At the evGW0 from r²SCAN level, cubic RuSe$_2$ shows a least direct gap by evGW0 of 0.75 eV.
According to evGW0 from r²SCAN, Sr2OCl2 (space group Ibam) has a least direct gap by evGW0 of 6.14 eV.
According to evGW0 from r²SCAN, the molybdenum sulfide MoS$_2$ (space group #194) has a least direct gap by evGW0 of 2.20 eV.
According to evGW0 from r²SCAN, ZnGeN2 (space group Pmc21) has a least direct gap by evGW0 of 3.14 eV. Experiment gives ZnGeN2 (Pna21) a band gap of 3.4 eV (direct).